Q: What does r2SCAN with HSE06 band edges give for Fe on Hf's site in Sr3CaHf4O12 (Pm) (site 2c at 0.49 0.25 0.97)?
A: The number of unpaired electrons per defect of charge +1 is 3, the number of unpaired electrons per defect of charge 0 is 4, the number of unpaired electrons per defect of charge -1 is 5 and the number of unpaired electrons per defect of charge -2 is 4.

Task: estimate the r2SCAN with HSE06 band edges result for V_H in PtNa2H6 (Fm-3m, No. 225).
Answer: number of unpaired electrons per defect of charge +1 0.00, number of unpaired electrons per defect of charge 0 1 and number of unpaired electrons per defect of charge -1 0.00

Q: What does r2SCAN with HSE06 band edges give for K_Bi in CuBi2KS4 (Cmc2_1, No. 36) (site 4a: 0 0.38 0.83) (remark: further charges may be stable)?
A: The number of unpaired electrons per defect of charge -1 is 1 and the number of unpaired electrons per defect of charge -2 is 0.00.

Q: What does r2SCAN with HSE06 band edges give for V_Cu in Ga2CuAgO4 (P-6m2, No. 187)?
A: The number of unpaired electrons per defect of charge 0 is 1 and the number of unpaired electrons per defect of charge -1 is 0.00.

Q: What does r2SCAN with HSE06 band edges give for V_S in Ga2ZnS4 (P-42m, No. 111)?
A: The number of unpaired electrons per defect of charge +2 is 0.00, the number of unpaired electrons per defect of charge 0 is 0.00, the number of unpaired electrons per defect of charge -1 is 1 and the number of unpaired electrons per defect of charge -2 is 0.00.

Q: What does r2SCAN with HSE06 band edges give for V_O in ZnTiB2O6 (P2_1/c, No. 14) (4e Wyckoff site, (x, y, z) = (0.06, 0.67, 0.9)) (remark: further charges may be stable)?
A: The number of unpaired electrons per defect of charge +2 is 0.00, the number of unpaired electrons per defect of charge +1 is 1 and the number of unpaired electrons per defect of charge 0 is 0.00.

Q: What does r2SCAN with HSE06 band edges give for Ta_Ge in zincblende GeSi?
A: The number of unpaired electrons per defect of charge +1 is 0.00, the number of unpaired electrons per defect of charge 0 is 1 and the number of unpaired electrons per defect of charge -1 is 2.

Q: What does r2SCAN+rVV10 with HSE06 band edges give for S_i in TaAg3S4 (P-43m, No. 215) (remark: further charges may be stable)?
A: The number of unpaired electrons per defect of charge 0 is 0.00, the number of unpaired electrons per defect of charge -1 is 1 and the number of unpaired electrons per defect of charge -2 is 0.00.